{"compound": "ZnMo₂Hf₃", "space_group": "Cmmm, orthorhombic", "method": "DFT (r2SCAN)", "unit cell volume [Å³]": 217.2, "number of formula units Z": 2}
{"compound": "CoW", "space_group": "P1̄, triclinic", "method": "MACE-MPA-0 (machine-learned potential)", "unit cell volume [Å³]": 51.68, "number of atoms in the cell": 4, "volume per atom [Å³]": 12.92}
{"compound": "NaB₂CN", "space_group": "Pbcm, orthorhombic", "method": "DFT (r2SCAN)", "unit cell volume (20 atoms) [Å³]": 211.0}
{"compound": "AgIn2SbTe2", "space_group": "I-4m2", "method": "DFT (r2SCAN)", "unit cell volume [Å³]": 414.0, "number of formula units Z": 2, "volume per atom [Å³]": 34.50}